Calculations on C4H9CaCl2N3O11 [P-1, triclinic] with r²SCAN+rVV10 yield an electron mass (at 8° from [10−1]) of 2.9 m_e and an electron mass (at 22° from a) of 21 m_e.

With PET-MAD-S 1.6 (machine-learned potential), we obtain for TlLu2F7 [Cmmm, orthorhombic] an energy of formation of -3.92 eV/atom.